Simulation summary

With r2SCAN meta-GGA, we obtain for tetragonal AgCu3Au4Sc4 (space group #107) a density of 10.25 g/cm³, a mean distance to the nearest neighbour of 2.787 Å, a lattice constant a of 4.879 Å, a lattice constant c of 17.23 Å, a mean distance from Ag to its 10 nearest neighbours of 2.845 Å and a mean distance from Cu to its 10 nearest neighbours of 2.815 Å.